Computed values

## Au2InSnSb2 (R3m)
PET-OMat-S (machine-learned potential) results
unit cell volume (hexagonal axes, Z = 3): 472.6 Å³
volume per atom: 26.26 Å³

## Ta3Mo2 (I4/mmm)
DFT-HSE06 results
unit-cell volume: 168.3 Å³
number of formula units Z: 2

## YSc4Ir5 (P4/mmm)
DFT-PBEsol results
unit cell volume (Z = 1): 168.3 Å³

## LaTi2B2 (I4/mmm)
DFT-r2SCAN results
volume of the conventional unit cell: 172.3 Å³
number of formula units Z: 2

## Li4Ca3 (I4/mmm)
vdW-DF-cx results
unit cell volume (14 atoms): 414.3 Å³

## BaSrAlTaO6 (P6_3/mmc)
DFT-r2SCAN results
conventional cell volume (Z = 4): 506.4 Å³

## RhOSe (P-3)
r2SCAN+rVV10 results
unit cell volume: 1136 Å³
number of atoms in the cell: 72

## YSc2GaO (Cmcm)
DFT-PBEsol results
unit-cell volume: 349.5 Å³
number of atoms in the cell: 20

## Hf2CSi (Imm2)
DFT-r2SCAN results
unit cell volume: 116.2 Å³
number of atoms in the cell: 8

## Fe6IrGa (R-3m)
DFT-PBEsol results
unit cell volume (hexagonal axes): 284.4 Å³
number of formula units Z: 3
volume per atom: 11.85 Å³

## Zr2OsCu (P4/mmm)
DFT-PBE results
volume of the unit cell: 70.58 Å³
number of atoms in the cell: 4

## Cd4TeSe2S (I-42m)
r2SCAN+rVV10 results
conventional cell volume: 462.7 Å³
number of formula units Z: 2
volume per atom: 28.92 Å³

## FrRb2Au3 (P4/mmm)
DFT-r2SCAN results
unit cell volume: 218.6 Å³
number of formula units Z: 1

## kamiokite (Fe2Mo3O8)
r2SCAN+U results
volume of the unit cell: 293.0 Å³
number of formula units Z: 2

## Rb4HgP2 (R-3m)
r2SCAN+rVV10 results
cell volume (hexagonal axes): 822.1 Å³
number of atoms in the cell: 21
volume per atom: 39.15 Å³

## HfTe2 (P-3m1)
PBE+D3(BJ) results
unit cell volume: 85.63 Å³
number of atoms in the cell: 3